Task: estimate the r2SCAN+rVV10 result for AlSeSi (space group R-3m) (remark: without LO-TO splitting).
Answer: highest optical phonon frequency at Γ 504 cm^-1